DFT results

| Compound | Symmetry | System | Method | Remark | Result |
|---|---|---|---|---|---|
| K2AgAsCl6 | R-3 | - | r2SCAN+rVV10 | - | mh* (ab plane) 0.49 m_e; c-axis hole effective mass 0.50 m_e |
| Ba4CoTaO8 | Cmmm | - | r2SCAN+U | - | distance to the convex hull 0.0 meV/atom; volumetric mass density 6.87 g/cm3; SOC-corrected formation energy -2.890 eV atom⁻¹ |
| Co6CuP4 | P-6m2 | - | DFT (r2SCAN) | - | EFG tensor eigenvalue Vzz for Cu 1.34 ×10²¹ V/m²; quadrupole asymmetry parameter for copper 0.00; magnitude of the Cu quadrupole coupling constant 7.14 MHz; highest ν_NQR(Cu) 3.57 MHz |
| Mn2Fe5Al | I4/mmm | - | PBEsol+DMFT at 600 K with a fixed double counting | - | spectral weight on magnetic ions normalised to the total at the poorer edge of the DMFT energy gap, assigned 0 if there is no gap or a broad band sets it 0.00 %; DMFT lasting moment m averaged over the Fe sites 1.66 μB |
| Al3PAs2 | Immm | - | MACE-MPA-0 (machine-learned potential) | without LO-TO splitting | maximum zone-center phonon frequency (no LO-TO splitting) 250 cm-1 |
| Ba2YSnO6 | Fm-3m | - | DFT (r2SCAN) | - | abs. cross section per particle volume (small sphere in water, 400–700 nm) 0.94 μm²/μm³; abs. cross section per particle volume (small sphere in water, 700–1350 nm) 4.1 μm²/μm³ |
| V2ZnN (11-20) | R-3m | 7.1 Å film | DFT (r2SCAN) | - | N(E) within ~0.2 eV of EF 0.604 states/eV per atom |
| BeBrCl | Ima2 | - | r2SCAN+rVV10 | - | shortest Be–Cl distance 2.03 angstrom; shortest Be–Br distance 2.19 angstrom |
| AgAu3Bi4O8 | R-3m | - | MACE-MPA-0 (machine-learned potential) | - | ΔHf -0.85 eV atom⁻¹ |
| Au4In3Sb3 | P3m1 | -2% biaxial strain in the (0001) plane | DFT (r2SCAN) | - | a 4.494 angstrom; c 13.62 angstrom; volumetric mass density 10.44 g/cm3; average nearest-neighbor distance 2.812 angstrom; minimum first-shell distance around Au 2.773 angstrom; longest Au–X distance (X = first-shell neighbor) 3.053 angstrom |
| Os2O5 | C2/m | - | DFT (r2SCAN) | - | N(E) within ~0.2 eV of EF 0.322 states/eV per atom; isotropic shear modulus μ (Hill approximation) 55.52 GPa; Young's modulus E in the Hill approximation 147.6 GPa; Poisson's ratio (Voigt–Reuss–Hill average) 0.329; longitudinal sound speed in the polycrystalline material 5.060 km s⁻¹; vt (polycrystal) 2.556 km s⁻¹ |
| Cu6SnWS8 | P-4m2 | - | DFT (r2SCAN) | - | DOS at EF 0.029 per eV per atom |
| IGZO | P2/m | silicon–aluminum complex (SiGa–AlZn), an ordered alloy | hybrid DFT (HSE06) | - | total magnetic moment in charge state +2 0 μB |
| La3NiInS7 | P6_3 | - | DFT (r2SCAN) | - | u_rms,∥c(S, 298 K) 0.101 angstrom; S RMS displacement ⊥ c at 298 K 0.101 angstrom |
| a-Al–Si–O (25 at.% Al, 12.5 at.% Si and 62.5 at.% O) | - | interstitial hydrogen atom (H_i) | hybrid DFT (HSE06) | this method missed its lab check; a learned potential made the glass; HSE06 spreads holes too much in silica | site-to-site standard deviation of the vertical transition level (0 → -1) relative to the valence band maximum 0.38 eV |
| HfZrPtS6 | P3m1 | - | rVV10+SOC | - | calculated minimum direct band gap 1.159 eV |
| AsAt3 | R-3 | - | rVV10 | - | atomic volume 40.5 A^3/atom |
| orthorhombic yttrium chromite | - | - | r2SCAN+U | - | √⟨u²⟩ per Cartesian component for Y at 0 K 0.035 angstrom; √⟨u²⟩ per Cartesian component for Cr at 0 K 0.034 angstrom; √⟨u²⟩ per Cartesian component for O at 0 K 0.053 angstrom |
| ZrVO4 | C2/m | at 300 K | r2SCAN+U | - | phonon thermal conductivity along the a axis 6.3 W/mK; phonon thermal conductivity along b 7.3 W/mK; phonon thermal conductivity parallel to c 5.1 W/mK |
| tin(II) oxysulfate | P-42_1c | oxygen vacancy defect (VO), site 8e at 0.16 0.72 0.01, in the growth that favours it most | r2SCAN with HSE06 band edges | further charges may be stable; From another starting structure this defect rearranged the whole cell, so a lower form exists, its energies are upper limits, and its levels may be wrong | formation energy (EF = Eg/2) 0.95 eV |
| C18H10F12I2N2 | P-1 | - | r2SCAN+rVV10 | - | elastic constant C24 10.6 GPa; elastic constant C25 -4.7 GPa; elastic constant C26 -7.9 GPa; elastic constant C34 2.8 GPa; elastic constant C35 -4.6 GPa; elastic constant C36 -6.7 GPa |
| PtSn4 | P4/nbm | - | DFT (r2SCAN) | - | K0 69 GPa |
| SrCa(CO3)2 | Pmc2_1 | calcium vacancy defect (VCa), in the growth that favours it most | r2SCAN with HSE06 band edges | further charges may be stable | energy of formation for net charge -1 with the electron chemical potential at the VBM 3.72 eV; energy of formation for net charge -2 with the electron chemical potential at the VBM 6.15 eV |
| sodium lanthanum sulfide | R-3m | - | r2SCAN+rVV10 | - | distance to the convex hull 0.0 meV/atom; cohesive energy (E_coh) 5.01 eV atom⁻¹; volumetric mass density 3.74 g/cm3 |
| ZnGaAlTe3Se | P1 | - | r2SCAN+rVV10 | - | elastic constant C44 33.0 GPa; elastic constant C55 33.1 GPa; elastic constant C66 31.8 GPa; elastic constant C14 0.3 GPa; elastic constant C15 -4.0 GPa; elastic constant C16 3.5 GPa |
| Rb2KScBr6 | P2_1/c | - | r2SCAN+rVV10 | - | magnitude of the K quadrupole coupling constant 0.683 MHz; highest ν_NQR(K) 0.350 MHz; EFG tensor eigenvalue Vzz for Sc 0.41 ×10²¹ V/m²; quadrupole asymmetry parameter for scandium 0.61; magnitude of the Sc quadrupole coupling constant 2.20 MHz; highest ν_NQR(Sc) 0.453 MHz |
| CsCd2VCl8 | P-1 | - | r2SCAN+U+rVV10 | - | VB1–VB2 splitting in the spin channel of the VBM 0.00 eV |
| HfPt8 (100) | I4/mmm | 8.4 Å film | DFT (PBEsol) | - | surface energy 2.46 J m⁻² |
| ScWMo2 | Imm2 | - | DFT (r2SCAN) | - | unscreened Drude plasma frequency ħω_p 5.24 eV; lowest of the three principal unscreened plasma energies 4.43 eV; first (lowest) plasmon energy 10.49 eV; plasmonic FOM (−Re ε/Im ε) at 633 nm 0.09; solar absorptance of an opaque sample 36 %; light transmittance τv of a 10 nm layer 15 % |
| Ru2NiAl2 | I4mm | - | PET-OMat-S (machine-learned potential) | - | minimum optical phonon frequency ω_min at the Γ point (imaginary modes negative) 135.8 cm-1 |
| SnSiP3 | Pnma | - | DFT (r2SCAN) | - | plasma frequency 3.08 eV; RMS Fermi velocity 5.43 ×10⁵ m/s; interconnect figure of merit ρλ 31.6 ×10⁻¹⁶ Ω m²; minimum plasma energy ħω_p 2.64 eV; largest intraband plasma frequency 3.45 eV; electrical resistivity times electron mean free path (ρ·λ) for transport along the best axis 24.6 ×10⁻¹⁶ Ω m² |
| Eu2(CO3)3 | C2 | - | DFT (r2SCAN) | - | net magnetic moment μ 0.86 μB per atom |